Computed values

With DFT-r2SCAN, we obtain for InYS<sub>2</sub> in R3m a NLO coefficient d<sub>powder</sub> of 18.1 pm/V, a d<sub>max</sub> for E(2ω) ∥ E(ω) of 26.1 pm/V and a Miller's rule coefficient Δ of 0.053 pm/V. With DFT-r2SCAN, we obtain for La<sub>3</sub>WO<sub>9</sub>B in P6<sub>3</sub> a NLO coefficient d<sub>powder</sub> of 0.50 pm/V, a d<sub>max</sub> for E(2ω) ∥ E(ω) of 0.81 pm/V and a Miller's rule coefficient Δ of 0.015 pm/V. With DFT-r2SCAN, we obtain for TiGa<sub>2</sub>MgO<sub>6</sub> in R3 a NLO coefficient d<sub>powder</sub> of 4.31 pm/V, a d<sub>max</sub> for E(2ω) ∥ E(ω) of 6.19 pm/V and a Miller's rule coefficient Δ of 0.111 pm/V. With DFT-r2SCAN, we obtain for BiGa<sub>2</sub>AlB<sub>4</sub>O<sub>12</sub> in C2 a NLO coefficient d<sub>powder</sub> of 2.43 pm/V, a d<sub>max</sub> for E(2ω) ∥ E(ω) of 3.53 pm/V and a Miller's rule coefficient Δ of 0.134 pm/V.